With r2SCAN, we obtain for Tb2Ti2O5S2 (space group No. 139) a vibrational entropy at 50 K of 15 J/(mol K), a vibrational entropy at 100 K of 60 J/(mol K), a vibrational entropy at 200 K of 160 J/(mol K), a vibrational entropy at 298 K of 241 J/(mol K), a vibrational entropy at 600 K of 411 J/(mol K) and a vibrational entropy at 1000 K of 547 J/(mol K).